We ran r2SCAN+rVV10 on MgNb2RuSe6 (P63/mcm) and found that its maximum local moment m_max is 0.41 Bohr magnetons, its magnetic polarization J is 0.00 T, its absolute DOS spin polarization at EF is 0.00 % and its E(lowest non-FM order) − E(FM) is -10 meV per magnetic atom.
We ran DFT-r2SCAN on ReCo5 (Pmmn) (remark: the magnetic order is undecided) and found that its maximum local moment m_max is 1.65 Bohr magnetons, its magnetic polarization J is 1.16 T, its absolute DOS spin polarization at EF is 40 % and its E(lowest non-FM order) − E(FM) is 3 meV per magnetic atom.
When Ba2CuF6 (#64) is calculated with PBE0 (remark: the magnetic order is undecided), the maximum local moment m_max is 0.81 Bohr magnetons, the magnetic polarization J is 0.08 T and the E(lowest non-FM order) − E(FM) is 0.0 meV per magnetic atom.
When Sc2TcNi (P4/mmm) is calculated with DFT-r2SCAN (remark: the magnetic order is undecided), the maximum local moment m_max is 0.30 Bohr magnetons, the magnetic polarization J is 0.06 T, the absolute DOS spin polarization at EF is 24 % and the E(lowest non-FM order) − E(FM) is 0.0 meV per magnetic atom.
We ran DFT-r2SCAN on AgMnPd14S16 (#5) (remark: the magnetic order is undecided) and found that its maximum local moment m_max is 4.09 Bohr magnetons, its magnetic polarization J is 0.00 T, its absolute DOS spin polarization at EF is 0.00 % and its E(lowest non-FM order) − E(FM) is -3.9 meV per magnetic atom.
When Li4Mo3O8 (#5) is calculated with r2SCAN+U, the maximum local moment m_max is 1.06 Bohr magnetons and the magnetic polarization J is 0.00 T.
When Ni3O4 (#12) is calculated with r2SCAN+U, the maximum local moment m_max is 1.68 Bohr magnetons, the magnetic polarization J is 0.00 T, the absolute DOS spin polarization at EF is 100 % and the E(lowest non-FM order) − E(FM) is -40 meV per magnetic atom.
When Ca2InRuO6 (#12) is calculated with DFT-r2SCAN, the maximum local moment m_max is 1.59 Bohr magnetons, the magnetic polarization J is 0.00 T and the E(lowest non-FM order) − E(FM) is -19 meV per magnetic atom.
When GdTe2 (P4/nmm) is calculated with DFT-r2SCAN (remark: the magnetic order is undecided), the maximum local moment m_max is 7.05 Bohr magnetons, the magnetic polarization J is 0.00 T, the absolute DOS spin polarization at EF is 0.00 % and the E(lowest non-FM order) − E(FM) is -3 meV per magnetic atom.
We ran r2SCAN+rVV10 on CuMgNiCoSe4 (#129) and found that its maximum local moment m_max is 2.29 Bohr magnetons, its magnetic polarization J is 0.00 T, its absolute DOS spin polarization at EF is 0.00 % and its E(lowest non-FM order) − E(FM) is -95 meV per magnetic atom.
When Co5TeO8 (R-3m) is calculated with r2SCAN+U+rVV10, the maximum local moment m_max is 2.55 Bohr magnetons, the magnetic polarization J is 0.22 T and the E(lowest non-FM order) − E(FM) is -27.1 meV per magnetic atom.
We ran DFT-r2SCAN on Sr6Nb4O15 (#15) and found that its maximum local moment m_max is 0.25 Bohr magnetons, its magnetic polarization J is 0.00 T, its absolute DOS spin polarization at EF is 0.00 % and its E(lowest non-FM order) − E(FM) is -5.2 meV per magnetic atom.
We ran r2SCAN+U on PbNi2SnO6 (#146) and found that its maximum local moment m_max is 1.68 Bohr magnetons, its magnetic polarization J is 0.00 T and its E(lowest non-FM order) − E(FM) is -30 meV per magnetic atom.
When V2WO7 (#14) is calculated with r2SCAN+U+rVV10 (remark: the magnetic order is undecided), the maximum local moment m_max is 0.88 Bohr magnetons and the E(lowest non-FM order) − E(FM) is 0.0 meV per magnetic atom.
When MnFe3SiB4 (#105) is calculated with DFT-r2SCAN, the maximum local moment m_max is 2.13 Bohr magnetons, the magnetic polarization J is 1.10 T, the absolute DOS spin polarization at EF is 24 % and the E(lowest non-FM order) − E(FM) is 18.9 meV per magnetic atom.
When D03-ordered triiron aluminide is calculated with DFT-r2SCAN, the maximum local moment m_max is 2.64 Bohr magnetons, the magnetic polarization J is 1.788 T, the absolute DOS spin polarization at EF is 71 % and the E(lowest non-FM order) − E(FM) is 121 meV per magnetic atom. Experimentally, it has an ordered moment of 1.46 μB (D03, for Fe, Fe1 site) and a saturation magnetisation of 1.4 T.
When CaCu3Mn2Ru2O12 (#12) is calculated with DFT-r2SCAN (remark: the magnetic order is undecided), the maximum local moment m_max is 2.64 Bohr magnetons, the magnetic polarization J is 0.18 T, the absolute DOS spin polarization at EF is 98 % and the E(lowest non-FM order) − E(FM) is -1 meV per magnetic atom.
When CuMg5O6 (#12) is calculated with r2SCAN+U, the maximum local moment m_max is 0.67 Bohr magnetons, the magnetic polarization J is 0.00 T and the E(lowest non-FM order) − E(FM) is -90 meV per magnetic atom.
When LaMn2PN (Cmcm) is calculated with DFT-r2SCAN, the maximum local moment m_max is 3.05 Bohr magnetons, the magnetic polarization J is 0.00 T, the absolute DOS spin polarization at EF is 0.00 % and the E(lowest non-FM order) − E(FM) is -284 meV per magnetic atom.
When SrCoN (#63) is calculated with DFT-HSE06, the maximum local moment m_max is 1.72 Bohr magnetons and the magnetic polarization J is 0.00 T.
When thorium monocarbide (ThC) (#63) is calculated with DFT-r2SCAN (remark: the magnetic order is undecided), the maximum local moment m_max is 0.11 Bohr magnetons, the magnetic polarization J is 0.11 T and the absolute DOS spin polarization at EF is 6 %.
When Mg8Hg23TcSe32 (#111) is calculated with r2SCAN+rVV10 (remark: the magnetic order is undecided), the maximum local moment m_max is 3.27 Bohr magnetons, the magnetic polarization J is 0.00 T, the absolute DOS spin polarization at EF is 0.00 % and the E(lowest non-FM order) − E(FM) is -3 meV per magnetic atom.
When Cr5CoGa3 (#107) is calculated with DFT-PBEsol (remark: the magnetic order is undecided), the maximum local moment m_max is 1.66 Bohr magnetons, the magnetic polarization J is 0.00 T and the absolute DOS spin polarization at EF is 0.00 %.
When copper peroxide (CuO2) (#61) is calculated with DFT-HSE06, the maximum local moment m_max is 0.71 Bohr magnetons, the magnetic polarization J is 0.00 T and the E(lowest non-FM order) − E(FM) is -26 meV per magnetic atom.